Simulation summary

crystal  symmetry  system  observed  theory  remark  result
ZrB2/c-BN(001) contact  -  -  -  r²SCAN with HSE06 band edges  this method failed its lab check  n-SBH 3.25 eV; p-SBH 2.54 eV
BaPt2Ga3  Cmcm  -  -  r2SCAN  -  DOS(E_F) 0.37 per eV per atom
CuAgZnSiSTe3  P1, triclinic  -1.6% (001) biaxial strain  -  MACE-MPA-0 (machine-learned potential)  -  lowest ω_opt(Γ) (< 0 if imaginary) 45.42 cm⁻¹
Co2P  Pnma  (101) surface, ending in CoP over Co  -  r2SCAN  -  atom-projected moment m of the Co atoms closest to the surface 1.44 Bohr magnetons
A-type Y2O3  -  temperature: 300  Y2O3 (Ia-3): thermal conductivity 13.5 W/(m K) (approximate value)  Boltzmann equation in r²SCAN  -  κ_l,avg at T = 300 K (r²SCAN) 5.78 W/(m K); worst-direction phonon thermal conductivity k_ph at 300 K (Boltzmann transport, r2SCAN) 5.70 W/(m K); ratio of largest to smallest principal lattice thermal conductivity at 300 K from the phonon Boltzmann equation at the r²SCAN level 1.02; mean ratio of phonon line width to phonon frequency at 300 K (DFT-BTE, r2SCAN) 3.41 %; fraction of the phonon thermal conductivity carried by interband tunneling at 300 K (r2SCAN BTE) 5.94 %
Mg3ZnGa2  Ibam  -  -  r2SCAN  -  free-carrier plasma frequency 5.95 eV; Fermi-surface rms average of v_F 9.42 ×10⁵ m/s; resistivity–mean free path product (ρλ) 14.2 ×10⁻¹⁶ Ω m²; smallest principal plasma frequency 4.40 eV; largest principal plasma frequency 6.77 eV; ρ_0λ along the best axis 11.6 ×10⁻¹⁶ Ω m²
ScCuZn  Amm2, orthorhombic  -  -  r2SCAN  metallic, and in good metals electrons carry most of the heat  B/G ratio 1.89; longitudinal acoustic velocity 5.36 km s⁻¹; transverse speed of sound 2.98 km s⁻¹; v_m 3.32 km s⁻¹; θ_D 396 K; κ_ph,min 1.0 W/(m K)
Zr4FeCoP2  Pm, monoclinic  -  -  r2SCAN  -  B_0 150 GPa
Zn4OF6  P42/nmc, tetragonal  -  -  r2SCAN  -  calculated minimum direct band gap 3.67 eV
Rb2(PF6)Cl  C2/m, monoclinic  -  -  r2SCAN  -  nearest-neighbour bond length d(P–F) 1.61 angstrom; nearest-neighbour bond length d(Rb–F) 2.97 angstrom; nearest-neighbour bond length d(Rb–Cl) 3.41 angstrom
c-Hf3N4  -  uniaxially strained by +2.4% along [111]  unstrained Hf3N4 (cubic (c-Hf3N4), I-43d): band gap 1.8 eV  HISS  -  calculated minimum direct band gap 2.458 eV; hole conductivity effective mass (directional harmonic mean) 0.541 m_0; E(ε) − E(0) 5.307 meV per atom; uniaxial stress σ (positive in tension) 6.258 GPa
C incorporated on Ge or Si sites at the boundary between the Si0.5Ge0.5 layer and the underlying Si(110)  -  1.19 x 10^14 cm^-2  -  r2SCAN  the alloy is an ordered stand-in  site energy when replacing silicon in the interior of Si0.5Ge0.5, with the main interface site taken as zero 0.21 eV
Na2AgSb  Cmcm, orthorhombic  -  -  r²SCAN+rVV10  -  rate of change of the band gap with pressure -25.8 meV/GPa; calculated dE_g/d ln V 0.72 eV; calculated logarithmic volume derivative of the minimum direct bandgap 0.31 eV; hydrostatic bulk modulus 28.0 GPa
ScFe3Si2  P6/mmm, hexagonal  -  -  r2SCAN  -  slope of ln(magnetic moment) vs. ln(volume) 1.23; hydrostatic bulk modulus 150 GPa
hexagonal Na3P(0001)/tetragonal SrO2(001) heterointerface  -  -  -  r²SCAN+rVV10 with HSE06 band edges  -  VBO (film − the substrate) 2.91 eV; CBO (film − the substrate) -0.64 eV
Cu7ZnAl4  P-1, triclinic  -  -  r2SCAN  -  zinc electric field gradient (V_zz) -1.85 ×10²¹ V/m²; EFG asymmetry parameter η at the Zn site 0.36; Zn quadrupolar coupling constant C_Q (absolute value) 5.47 MHz; highest nuclear quadrupole resonance frequency of zinc 1.60 MHz
Nb2RuAu  P4/mmm  -  -  r2SCAN  -  Nb 4d orbital occupancy per atom 4.2; occupied Nb 4d band centre relative to E_F -2.40 eV; Ru 4d orbital occupancy per atom 7.2; occupied Ru 4d band centre relative to E_F -2.84 eV; Au 5d orbital occupancy per atom 9.6; occupied Au 5d band centre relative to E_F -5.31 eV
Al11O15N  P1, triclinic  C substituting for O, 1a (0.78, 0.74, 0.99)  -  r²SCAN with HSE06 band edges  -  ZPL (e⁻ capture at q = 0) 3.40 eV; classical barrier for nonradiative electron capture in the 0 charge state 0.01 eV
La2AlCrO6  C2/m, monoclinic  -  -  r²SCAN+U  -  distance to the convex hull 5 meV per atom; density 6.63 g cm⁻³
defect chalcopyrite HgAl2Se4  -  -  -  r²SCAN + spin-orbit coupling  -  split-off energy Δ_so 0.36 eV; spin-orbit-induced spin splitting in the valence band 0.00 meV; valence-band spin-splitting strength α_v 0.09 eV Å; magnitude of the conduction-band spin splitting 0.00 meV
Pb2EuAl3O8  Pn-3m, cubic  -  -  r2SCAN  -  lead electric field gradient (V_zz) -41.8 ×10²¹ V/m²; EFG asymmetry parameter η at the Pb site 0.00; aluminum electric field gradient (V_zz) -1.67 ×10²¹ V/m²; EFG asymmetry parameter η at the Al site 0.64; Al quadrupolar coupling constant C_Q (absolute value) 5.93 MHz; highest nuclear quadrupole resonance frequency of aluminum 1.67 MHz
Pd2Ni2AgIn5  P3m1  -  -  MACE-MPA-0 (machine-learned potential)  -  E_f -0.26 eV atom⁻¹
LaInGe  Cmcm, orthorhombic  -  -  HSE06  -  calculated energy band gap 0.00 eV
Ta5Mn4Fe (1 1 0)  P4/mmm, tetragonal  film thickness 4.3 Å  -  PBEsol  -  electronic DOS in a window of about ±0.2 eV centered on the Fermi energy 1.335 states/eV per atom; largest local spin magnetic moment μ_spin 1.255 Bohr magnetons
MgGeN2  Cm, monoclinic  Mg-on-Ge antisite, 2a (0.75, 0, 0.27)  -  HSE06  further charges may be stable  transition level ε(-/2-) measured from the VBM 0.83 eV; transition level ε(-/2-) measured down from the CBM 1.92 eV
NiAs-type CrTe  P63/mmc  (10-10) surface, ending in Te over 2 Cr  -  r2SCAN  -  atom-projected moment m of the Cr atoms closest to the surface 3.86 Bohr magnetons
MoSeTe/PtTeSe heterobilayer  -  -  -  r²SCAN+rVV10  -  interlayer binding energy 16.59 meV Å⁻²; interlayer spacing 3.622 angstrom; interface dipole potential step -0.309 eV
NiGaAs  F-43m, cubic  -  -  r2SCAN  -  shear modulus of elasticity 35.1 GPa; Young's modulus of elasticity 96.2 GPa; Poisson's ratio ν 0.37; density 7.37 g cm⁻³; hydrostatic bulk modulus 122 GPa; universal anisotropy factor A_U 0.14
Si2(CN2)N2  Aea2, orthorhombic  Al substituting for Si  -  HSE06  further charges may be stable  ZPL (e⁻ capture at q = 0) 5.16 eV; lattice relaxation energy for electron capture by the 0 charge state 0.57 eV; mean energy of the phonons coupled to electron capture by a center of charge 0 89 meV; S (Huang–Rhys, lower bound) for e⁻ capture at q = 0 6.3; classical barrier for nonradiative electron capture in the 0 charge state 9.34 eV; emission maximum assuming radiative electron capture by a center of charge 0 4.60 eV
ordered Mg0.75Zn0.25Te  P-43m, cubic  -  -  HSE06  -  calculated minimum direct band gap 2.82 eV; calculated band gap including spin-orbit coupling 2.53 eV; calculated lowest direct bandgap including spin-orbit interaction 2.53 eV
Ba3Ag2Zn2P4  P-3m1  at 300 K  -  r²SCAN+rVV10  -  phononic part of the thermal conductivity for heat flow along the crystallographic a axis 2.5 W/(m K); κ_L,b 2.5 W/(m K); lattice thermal conductivity along the c axis 1.9 W/(m K)
Ta4CrSi3  I4/mcm, tetragonal  -  -  r2SCAN  -  Cr quadrupolar coupling constant C_Q (absolute value) 10.1 MHz; highest nuclear quadrupole resonance frequency of chromium 5.07 MHz